[r²SCAN] Mg3CoO6 (R-3) (remark: doubtful: the cells may be in different spin or electronic states, so their differences needn't come from the stated change): average DOS within approximately ±0.4 eV of the Fermi level = 0.483 states/eV per atom
[GGA-PBEsol] Mg-Ga-Al compound MgGa₂Al₂ (I4/mmm, #139) (remark: doubtful): average DOS within approximately ±0.4 eV of the Fermi level = 0.294 states/eV per atom
[SG4] Ca₂AuCu₃Ge₄ (calcium gold copper germanide) (P4̄m2, #115), Pt-on-Au substitution, site fraction 1/4: average DOS within approximately ±0.4 eV of the Fermi level = 0.382 states/eV per atom
[MGGAC] Mo-W-Ru compound Mo₆W₅Ru (Immm, #71), constrained to the Ta₆W₅Ru lattice: average DOS within approximately ±0.4 eV of the Fermi level = 0.771 states/eV per atom
[GGA-PBEsol] NbPtGe (niobium platinum germanide) (P2₁/m, #11): average DOS within approximately ±0.4 eV of the Fermi level = 0.635 states/eV per atom
[r²SCAN] Mg4Pt2Ag (R-3m), Ni substituting for Ag, 1 in 4: average DOS within approximately ±0.4 eV of the Fermi level = 0.343 states/eV per atom
[GGA-PBEsol] Nb-Au-Ag compound NbAu₂Ag (Cm, #8): average DOS within approximately ±0.4 eV of the Fermi level = 0.604 states/eV per atom
[HSE] Zr₃As₄ (zirconium arsenide) (I4̄3d, #220), uniaxial [001] strain of -1.6%: average DOS within approximately ±0.4 eV of the Fermi level = 0.142 states/eV per atom